Calculated properties

Task: estimate the hybrid DFT (HSE06) result for Sr$_{3}$Al$_{3}$N$_{5}$ (space group P$\bar{1}$).
Answer: calculated band-gap energy 3.35 eV

Task: estimate the optB88-vdW result for MgSn$_{2}$As$_{2}$ (space group Cmc2$_{1}$) (+1% uniaxial strain parallel to [100]).
Answer: calculated band-gap energy 0.00 eV

Task: estimate the hybrid DFT (HSE06) result for TlInThCl6 (space group P-31c).
Answer: calculated band-gap energy 4.51 eV

Q: What does r2SCAN+rVV10 give for NaTl$_{3}$U$_{2}$S$_{6}$ (space group C2/m)?
A: The calculated band-gap energy is 0.00 eV.